Calculated properties

compound  functional  Gibbs free energy of grain boundary segregation [eV]  strongest segregation energy [eV]  volume change per solute atom [Å³]
Co host with Ru solute at T = 400 K  r²SCAN  -0.360  -0.666  4.361